r2SCAN+SOC gives holes in Ga7Se10 in R32 (remark: The holes are so heavy that they may hop rather than move in bands, which the calculation assumes) a thermopower at room temperature for a doping level of 1e+18 cm⁻³ of 675 μV K⁻¹, a thermopower at room temperature for a doping level of 1e+19 cm⁻³ of 477 μV K⁻¹, a thermopower at room temperature for a doping level of 1e+20 cm⁻³ of 277 μV K⁻¹ and a thermopower at room temperature for a doping level of 1e+21 cm⁻³ of 62 μV K⁻¹. DFT (r2SCAN) gives Mg<sub>2</sub>Co<sub>3</sub>Cu in R-3m, no. 166 a N_3d(E<sub>F</sub>) of Co in states/(eV·Co atom) of 0.89 and a N_3d(E<sub>F</sub>) of Cu in states/(eV·Cu atom) of 0.19.